Calculated properties

Compound; Space group; Method; Remark; Result
HfO₂; Pbca; PBEsol; -; cell volume (24 atoms) 311.1 Å³
VMoI₆; P3̄1m; vdW-DF-cx; -; "cell volume (8 atoms) 272.3 Å³; volume per atom 34.03 Å³"
CrPb; P6₃/mmc; PBE; not the ground state; cell volume (Z = 2) 94.10 Å³
Cu₂ZnSnSe₄; I4̄2m; PBE+D3; -; cell volume (16 atoms) 366.6 Å³
Mg₂TiGeO₆; R3; rigid-ion Morse (force field); -; "cell volume (hexagonal axes) 303.6 Å³; number of atoms in the cell 30"
Zr₃I₂Br₄; Cm; vdW-DF-cx; -; cell volume (Z = 2) 478.4 Å³
Cs₃Rb; Fm3̄m; CHGNet 0.3.0 (machine-learned potential); -; "cell volume 1696 Å³; number of formula units Z 4"
Rb₂PtF₆; Fm3̄m; PBEsol; -; "cell volume 633.8 Å³; number of atoms in the cell 36; volume per atom 17.61 Å³"